First-principles data

When Ge2SnZr5 [I4/mcm] is calculated with r2SCAN, the imaginary part of the interband dielectric function at 3 eV is 12 and the imaginary part of the interband dielectric function at 5 eV is 11.

We ran r2SCAN on AlGeY [P-6m2] and found that its imaginary part of the interband dielectric function at 3 eV is 14 and its imaginary part of the interband dielectric function at 5 eV is 9.0.